Computed values

r2SCAN gives ScInN2 (P3m1) (-2.4% uniaxial strain along [0001]) a V/N of 15 Å³/atom.